Simulation summary

Y2MgCu2 (P4/mbm); DFT (r2SCAN); unit cell volume (10 atoms) 215.8 Å³
Ni3Ga2Sb2 (C2/m); MACE-MPA-0 (machine-learned potential); unit cell volume (14 atoms) 241.4 Å³
SrCaPb2Te4 (Cmmm); hybrid DFT (HSE06); unit cell volume 557.2 Å³; number of formula units Z 2
ScInN2 (Cm); hybrid DFT (HSE06); unit cell volume 237.1 Å³; number of formula units Z 4
ZnSiO3 (Ibam); DFT (r2SCAN) (remark: doubtful: the cells may differ in a second way, such as a distortion that only some of them made, so their differences needn't come from the stated change); unit cell volume 558.6 Å³; number of formula units Z 8
FeCoB2 (I-4m2); DFT (PBEsol); unit cell volume (16 atoms) 123.2 Å³; volume per atom 7.699 Å³
W2AlGaS8 (Cm); optB88-vdW; unit cell volume (24 atoms) 455.3 Å³
Mn3InN (Pm-3m); DFT (PBEsol); unit cell volume 56.35 Å³; number of atoms in the cell 5
CdUO4 (Cmmm); DFT (r2SCAN); unit cell volume 171.0 Å³; number of formula units Z 2
omega-titanium; DFT (PBEsol); unit cell volume (3 atoms) 49.16 Å³
Lu4Pd3PtSi4 (C2); DFT (PBEsol) (remark: doubtful: it relaxed to a cell whose proportions differ from the given one's by over 8%); unit cell volume 451.9 Å³; number of formula units Z 2
Ga3N2P (I-4m2); DFT (r2SCAN); unit cell volume (12 atoms) 167.4 Å³; volume per atom 13.95 Å³
CaTiF5 (C2/c); r2SCAN+U; unit cell volume 418.6 Å³; number of formula units Z 4; volume per atom 14.95 Å³
Nb4NiBi2 (I4/mcm); DFT (r2SCAN); unit cell volume (28 atoms) 556.6 Å³
TiNiCoAl (F-43m); SCAN (remark: doubtful: a missing or small moment may come from starting with too little spin, or none); unit cell volume 193.9 Å³; number of formula units Z 4
HfTc2Sb (Fm-3m); r2SCAN+rVV10; unit cell volume 266.1 Å³; number of atoms in the cell 16; volume per atom 16.63 Å³
WF3 (tungsten(III) fluoride) (R-3); r2SCAN+U; unit cell volume (hexagonal axes, Z = 6) 352.1 Å³
C26H8Br2F14N2O4 (P-1); DFT-LDA; unit cell volume 587.2 Å³; number of formula units Z 1
NaSrFeF6 (P212121); DFT (PBEsol); unit cell volume 520.9 Å³; number of formula units Z 4
CsScCl3 (P63/mmc); DFT (PBEsol); unit cell volume 276.3 Å³; number of formula units Z 2
Cs3TaO2S2 (Imm2); PET-MAD-S 1.6 (machine-learned potential) (remark: doubtful: it relaxed to a cell whose proportions differ from the given one's by over 8%); unit cell volume 542.4 Å³; number of atoms in the cell 16
BaSr2CaS4 (Cmmm); DFT (PBEsol); unit cell volume 429.7 Å³; number of formula units Z 2
UIrSi (Pnma); DFT (r2SCAN); unit cell volume (Z = 4) 220.1 Å³
Li2Cr2TiS6 (C2/m); DFT (r2SCAN); unit cell volume (Z = 2) 379.1 Å³; volume per atom 17.23 Å³